Simulation summary

VCuRb₂S₄ in Fddd by r²SCAN+rVV10 -> rigidity modulus 11.5 GPa, elastic modulus (E) 29.9 GPa, Poisson ratio (ν) 0.30, calculated density 3.32 g/cm3, incompressibility K 22.7 GPa, AU 3.0